Simulation summary

ScOs2 (P63/mmc) by BLYP -> local spin moment on Os 0.00 μ_B